According to r2SCAN meta-GGA, Sn2V6C (space group P-62m) has a nearest neighbours (V–C) of 2.20 Å and a nearest neighbours (V–Sn) of 2.78 Å.
According to r2SCAN+U and HSE06, VCa2O4 (space group I-42d) (remark: signs depend on the cell's orientation) has a piezoelectric stress coefficient (e14) of -0.05 C/m² and a piezoelectric stress coefficient (e36) of 0.42 C/m².